| Crystal | Symmetry | Functional | Remark | Result |
|---|---|---|---|---|
| Hf3Mn4Ni9 | P-3m1 | DFT-r2SCAN | - | unit cell volume 208.0 Å³; number of formula units Z 1; volume per atom 13.00 Å³ |
| monoclinic N3Sc2Ti2 | C2/m | DFT-r2SCAN | - | unit cell volume 166.6 Å³; number of atoms in the cell 14 |
| wurtzite SeZn | P6_3mc | CHGNet 0.3.0 (machine-learned potential) | - | unit cell volume 94.88 Å³; number of formula units Z 2; volume per atom 23.72 Å³ |
| TiPtSi | Pnma | DFT-r2SCAN | - | unit cell volume 177.0 Å³; number of formula units Z 4; volume per atom 14.75 Å³ |
| monoclinic Cl2NbS2 | C2/m | revPBE | it relaxed far from the starting structure | unit cell volume (Z = 4) 655.4 Å³ |
| monoclinic As3Ge2Sn | Cm | r2SCAN+D3(BJ) | - | unit cell volume 598.1 Å³; number of formula units Z 4; volume per atom 24.92 Å³ |
| PbGe2SiO8 | P3m1 | SevenNet-0 (machine-learned potential) | - | unit cell volume 275.4 Å³; number of atoms in the cell 12 |
| monoclinic Co3Ni3S3Sn4Te | Cm | DFT-PBE | - | unit cell volume (28 atoms) 473.3 Å³ |
| tetragonal ordered CdS0.5Se0.5 | I4_1/amd | DFT-HSE06 | - | unit cell volume (16 atoms) 346.1 Å³ |
| LaLi2InO4 | P-3m1 | DFT-HSE06 | - | unit cell volume (Z = 1) 125.0 Å³; volume per atom 15.62 Å³ |
| trigonal CN2Nb2Ti | P3m1 | DFT-r2SCAN | - | unit cell volume 64.64 Å³; number of formula units Z 1 |
| RbBaYWO6 | P42/mmc | DFT-r2SCAN | - | unit cell volume (Z = 2) 294.0 Å³; volume per atom 14.70 Å³ |
| tetragonal F4NaRb3 | I4/mmm | DFT-r2SCAN | - | unit cell volume 323.4 Å³; number of formula units Z 2 |
| double perovskite Cl6Cs2NaSc | Fm-3m | r2SCAN+rVV10 | - | unit cell volume 1124 Å³; number of atoms in the cell 40 |
| cristobalite-type GeO2 | P4_12_12 | DFT-HSE06 | - | unit cell volume (12 atoms) 187.5 Å³; volume per atom 15.63 Å³ |
| monoclinic Cl4Ge2H2 | P2_1/c | r2SCAN+D3(BJ) | - | unit cell volume (Z = 2) 375.7 Å³ |
| monoclinic Ge2Si3 | Cm | DFT-PBEsol | - | unit cell volume 423.4 Å³; number of formula units Z 4 |
| rhombohedral O12P3RbSn2 | R-3 | DFT-r2SCAN | - | unit cell volume (hexagonal axes) 1449 Å³; number of atoms in the cell 108 |
| monoclinic AsLi2S3SeTl | Cm | SevenNet-0 (machine-learned potential) | doubtful: it relaxed to a cell whose proportions differ from the given one's by over 8% | unit cell volume (16 atoms) 379.0 Å³; volume per atom 23.69 Å³ |
| tetragonal CoMnNa2P2 | P4/nmm | DFT-r2SCAN | - | unit cell volume 204.6 Å³; number of formula units Z 2; volume per atom 17.05 Å³ |
| orthorhombic Br2GaIn | Pmma | optB86b-vdW | - | unit cell volume 236.1 Å³; number of formula units Z 2 |
| HfNb2C3 | C2/m | DFT-PBE | - | unit cell volume 139.7 Å³; number of atoms in the cell 12 |
| rhombohedral Cu3S8Zn | R-3 | DFT-r2SCAN | - | unit cell volume (hexagonal axes, 36 atoms) 593.6 Å³ |
| triclinic Fe2Mn13 | P-1 | DFT-r2SCAN | - | unit cell volume (15 atoms) 211.6 Å³ |